Computed values

HfZrS4 (R-3m) was studied in DFT-PBEsol, where its volume of the unit cell (hexagonal axes) equals 329.4 Å³ and its number of atoms in the cell equals 18. Within DFT-PBEsol, MgCr2O4 (Fd-3m) (remark: not the ground state) is found to have a volume of the unit cell of 577.9 Å³ and a number of formula units Z of 8. Cd4Zn4S7Se (P3m1) was studied in DFT-PBEsol, where its volume of the unit cell equals 355.6 Å³, its number of formula units Z equals 1 and its volume per atom equals 22.23 Å³. Within OFR2, NbPd2 (Immm) is found to have a volume of the unit cell of 91.85 Å³ and a number of formula units Z of 2. 19H-silicon carbide was studied in GFN1-xTB (tight binding), where its volume of the unit cell (38 atoms) equals 428.9 Å³. Within DFT-r2SCAN, Na5CuHf3Te3O18 (P-1) is found to have a volume of the unit cell of 801.6 Å³ and a number of atoms in the cell of 60. Within DFT-PBEsol, HfTa5C6 (P-3m1) is found to have a volume of the unit cell (12 atoms) of 133.8 Å³. Within DFT-r2SCAN, Ti4TaCu3 (P4/mmm) is found to have a volume of the unit cell (8 atoms) of 120.4 Å³. Within DFT-PBE, Co3Ni4Cu (P2/m) is found to have a volume of the unit cell (Z = 1) of 88.07 Å³. Within DFT-r2SCAN, Mg2CdZnO4 (I-42m) is found to have a volume of the unit cell of 204.8 Å³, a number of atoms in the cell of 16 and a volume per atom of 12.80 Å³. Within MACE-MPA-0 (machine-learned potential), CsSrP (P4/nmm) is found to have a volume of the unit cell (6 atoms) of 229.0 Å³. R-phase NiTi (P-3) was studied in DFT-PBEsol, where its volume of the unit cell equals 235.5 Å³, its number of atoms in the cell equals 18 and its volume per atom equals 13.08 Å³.